La2Rh3Au4 (space group Fmmm) was studied in r2SCAN, where its formation energy from the elements equals -0.64 eV atom⁻¹. Au6 Rb3 Se5 Tl1 (space group P31m) was studied in r²SCAN+rVV10, where its formation energy from the elements equals -0.54 eV atom⁻¹. Within r²SCAN+rVV10, Fe1 In2 S1 Se3 (space group P21/c) is found to have a formation energy from the elements of -0.62 eV atom⁻¹. Hf1 Mg1 Sc2 (space group P4/mmm) was studied in WC (remark: doubtful: it includes the strain energy of another functional's geometry), where its formation energy from the elements equals -0.03 eV atom⁻¹.